First-principles data

We ran BEEF-vdW against the same mixture on OSe₃Zr₂ in No. 164 (compare: mixture) and found that its energy in BEEF-vdW above the mixture of its competing phases is 36 meV per atom. When Sc2Hf3Ti7N12 in P4/mmm (compare: mixture) is calculated with BEEF-vdW against the same mixture, the energy in BEEF-vdW above the mixture of its competing phases is 47 meV per atom.